crystal; space group; case; theory; lowest zone-center optical phonon frequency (negative if imaginary) [cm^-1]
cubic Mg-Hf-Pd compound MgHfPd2; Fm-3m, cubic; -; BEEF-vdW; 101.4
L12 PtCu3; -; +1.2% biaxial strain in the (001) plane; DFT (PBEsol); 138.0
TiV2O4; Imma; -; DFT (r2SCAN); 158.7
tetragonal Ba-In-Ga compound BaIn2Ga2; I4/mmm, tetragonal; +1.2% biaxial strain in the (110) plane; hybrid DFT (HSE06); 26.02
cubic Zr-Ir-Co-Al compound ZrIrCoAl; F-43m, cubic; +2.4% biaxial strain in the (001) plane, other dimensions held; MACE-MPA-0 (machine-learned potential); 138.6
trigonal InSbSSe2; P3m1, trigonal; +3% shear strain between [11-20] and [1-100]; PET-OMAD-S+D3(BJ) (machine-learned potential); 45.71
TaWGeSi3; P4mm; -0.8% biaxial strain in the (100) plane; PET-MAD-S 1.6 (machine-learned potential); 132.9
trigonal Cu-In compound Cu2In3; P-3m1, trigonal; -; hybrid DFT (HSE06); 67.07